Simulation summary

| Formula | Symmetry | Case | Functional | Remark | Result |
|---|---|---|---|---|---|
| Li8NpTe6 | R-3 | Mössbauer hyperfine parameters of 237Np | r2SCAN+rVV10 | - | chemical isomer shift of neptunium with respect to NpAl2 4 mm/s |
| Pt5GeSi | P4/mmm | - | r2SCAN | - | unscreened plasma energy of the conduction electrons 2.54 eV; minimum principal-axis bare plasma energy ħω_p,min 2.48 eV; lowest plasmon energy 17.04 eV; αs (opaque sample) 39 %; luminous transmittance of a 10 nm thick film 11 %; width of the hyperbolic region 0.00 eV |
| amorphous Ta2O5 | - | C on O's site, mean over sites | HSE06 | this method failed its lab check; a learned potential made the glass; often metastable | trap level Et − Ev (+1/0) 3.34 eV; trap depth Ec − Et (+1/0) 1.55 eV; trap level Et − Ev (0/-1) 3.72 eV; trap depth Ec − Et (0/-1) 1.17 eV; trap level Et − Ev (+1/-1) 3.53 eV; trap depth Ec − Et (+1/-1) 1.36 eV |
| FeW3 | Fm-3m | - | r2SCAN+rVV10 | - | magnetization M 0.53 μ_B/atom |
| CuCoF6 | C2/m | - | HSE06 | - | max. abs. magnetic moment per Co atom (within atomic spheres) 3.15 μB; max. abs. magnetic moment per Cu atom (within atomic spheres) 1.27 μB; max. abs. magnetic moment per F atom (within atomic spheres) 0.21 μB |
| Sr2(SeO4)F2 | C2/c | conduction electrons | HSE06 + spin-orbit coupling | - | max. power factor/τ (T = 300 K) 3.1 ×10¹⁰ W/(m K² s); max. power factor/τ (T = 600 K) 8.4 ×10¹⁰ W/(m K² s); max. power factor/τ (T = 900 K) 15 ×10¹⁰ W/(m K² s) |
| NaCrAs2O7 | C2 | - | HSE06 | - | calculated bandgap 4.56 eV |
| MgIr6Si4 | P-6m2 | - | r2SCAN | - | closest Ir–Si contact distance 2.36 angstrom; closest Mg–Si contact distance 3.00 angstrom |
| KB5O7(OH)2·H2O | P21/c | - | r2SCAN+rVV10 | - | average net Bader charge per K atom 0.90 e; average net Bader charge per H atom 0.65 e; average net Bader charge per B atom 2.43 e; average net Bader charge per O atom -1.56 e |
| Zr3GaAl3 | C2/m | - | r2SCAN | - | CIELAB lightness 74; CIELAB a* 0.00; yellowness (b*) 2; metric chroma C*ab 2 |
| amorphous SiO2/largely crystalline HfO2 with a layer of W oxide at 3.6×10¹⁴ cations/cm² | - | - | r2SCAN | a learned potential made the glass; this method failed its lab check | ΔVth -0.189 V; increase in stack thickness 2.286 angstrom; energy per cation relative to the crystalline oxide 0.142 eV |
| TaPd | P4/nmm | dilute Sn solute | r2SCAN | it replaces Ta; with a chemical potential of -0.13 eV for the replaced atom | heat of solution with respect to the pure elemental solute -0.06 eV |
| C10H10CuN2O4 | P-1 | - | r2SCAN+rVV10 | - | θCW -96 K |
| Ba2La4CuPtO10 | Cmmm | - | r2SCAN | - | rms displacement u_rms of O along [100] at T = 298 K 0.103 angstrom; rms displacement u_rms of O along [010] at T = 298 K 0.101 angstrom; u_rms,∥c(O, 298 K) 0.093 angstrom |
| As2Se5 | C2/m | on the lattice of As2Te5 | rev-vdW-DF2 | - | average nearest-neighbour interatomic distance 2.556 angstrom; avg. 1NN shell distance (Se site) 2.659 angstrom |
| Hg(OH)F | P212121 | (0 0 1)-oriented surface, Hg-terminated, with OHF beneath, from the bulk band edges | r2SCAN | - | conduction band minimum below the vacuum level 4.94 eV |